Simulation summary

## MoWRu6Ge8 (R3)
SCAN+rVV10 results
remark: doubtful: it includes the strain energy of another functional's geometry
formation energy per atom: -0.25 eV atom⁻¹

## HfNbMoZn (P4mm)
r2SCAN meta-GGA results
C11: 248 GPa
C12: 133 GPa
C13: 108 GPa
C33: 210 GPa
C44: 40.4 GPa
C66: 47.3 GPa

## La4Te3S4 (C2/m), electron carriers
HSE06+SOC results
thermoelectric power at 300 K and a carrier density of 1e+18 cm⁻³: -607 μV K⁻¹
thermoelectric power at 300 K and a carrier density of 1e+19 cm⁻³: -411 μV K⁻¹
thermoelectric power at 300 K and a carrier density of 1e+20 cm⁻³: -230 μV K⁻¹
thermoelectric power at 300 K and a carrier density of 1e+21 cm⁻³: -63 μV K⁻¹

## MnSc2O4 (Fd-3m), at 600 K
r2SCAN+U results
50% thermal conductivity accumulation frequency at 100 nm grain size: 95 cm-1
90% thermal conductivity accumulation frequency at 100 nm grain size: 251 cm-1

## Sc6Cu2Sn (Immm)
r2SCAN meta-GGA results
DOS at the Fermi level (SOC included): 0.73 per eV per atom

## AlB2N3 (Imm2), +2% biaxial strain in the (010) plane
r2SCAN meta-GGA results
maximum first-shell bond length around nitrogen: 1.674 angstrom
perpendicular strain ε⊥ along the (010) normal: -0.750 %

## C14H11ClO2 (P-1)
r2SCAN+rVV10 results
conduction-band density-of-states effective mass: 12 m0
Nc at 300 K: 1.1e+21 cm^-3
energy offset of the second conduction band from the first: 0.09 eV
effective hole mass: 22 m0
hole density-of-states effective mass: 13 m0
NV (300 K): 1.1e+21 cm^-3

## Pt3Sb (I4/mmm), electron carriers
HSE06+SOC results
thermoelectric power at 900 K and a carrier density of 1e+18 cm⁻³: -4 μV K⁻¹
thermoelectric power at 900 K and a carrier density of 1e+19 cm⁻³: -4 μV K⁻¹
thermoelectric power at 900 K and a carrier density of 1e+21 cm⁻³: -7 μV K⁻¹

## BaLa4Ti4O15 (P3c1)
r2SCAN meta-GGA results
formation energy relative to the convex hull: 11 meV/atom
cohesive energy Ec: 6.89 eV atom⁻¹
volumetric mass density: 6.14 g cm⁻³

## NiIrTeO6 (P-31c), T = 300 K
r2SCAN+U results
percentage ratio of third-order to harmonic forces under classical thermal sampling: 13
four-phonon share of heat-carrying phonon scattering in per cent: 4
percent of lattice heat conduction due to interband phonon tunneling: 3

## YAuOTe (P4/nmm)
r2SCAN meta-GGA results
ΔE(VB1–VB2): 0.00 eV

## HgCd2S3 (Cmc21)
r2SCAN+rVV10 results
shear modulus: 15 GPa
elastic modulus: 41 GPa